Calculated properties

We ran DFT (r2SCAN) on MgHf3Pd12 [P4/mmm] and found that its R(450 nm) is 64 %, its R(550 nm) is 60 %, its R(633 nm) is 56 % and its R(650 nm) is 55 %. When TaRu<sub>2</sub>Ge [I4/mmm, #139] is calculated with DFT (r2SCAN), the R(450 nm) is 54 %, the R(550 nm) is 51 %, the R(633 nm) is 50 % and the R(650 nm) is 50 %. We ran DFT (r2SCAN) on Y<sub>4</sub>CaS<sub>4</sub> [C2/m, #12] and found that its R(450 nm) is 29 %, its R(550 nm) is 53 %, its R(633 nm) is 57 % and its R(650 nm) is 59 %. We ran DFT (r2SCAN) on Ta5Sb4 [I4/m] and found that its R(450 nm) is 45 %, its R(550 nm) is 48 %, its R(633 nm) is 51 % and its R(650 nm) is 52 %. When Ag<sub>4</sub>TeS [Imma, #74] is calculated with DFT (r2SCAN), the R(450 nm) is 27 %, the R(550 nm) is 27 %, the R(633 nm) is 32 % and the R(650 nm) is 33 %. When Al<sub>5</sub>AgSc<sub>6</sub> [Cmmm, #65] is calculated with DFT (r2SCAN), the R(450 nm) is 52 %, the R(550 nm) is 56 %, the R(633 nm) is 59 % and the R(650 nm) is 59 %. When Au<sub>2</sub>AgBa<sub>8</sub>N [Cmmm, #65] is calculated with DFT (r2SCAN), the R(450 nm) is 37 %, the R(550 nm) is 46 %, the R(633 nm) is 54 % and the R(650 nm) is 55 %. We ran DFT (r2SCAN) on AlSr<sub>2</sub>LiSi<sub>2</sub> [Ibam, #72] and found that its R(450 nm) is 51 %, its R(550 nm) is 45 %, its R(633 nm) is 44 % and its R(650 nm) is 44 %.